First-principles data

Within r2SCAN, Sc2TeO6 (P321) is found to have a work of adhesion to Ag(001) by r2SCAN of 1.01 J/m², an energy of the interface with Ag(001) by r2SCAN of 1.48 J/m² and a wetting ratio with Ag(001) by r2SCAN of 0.51.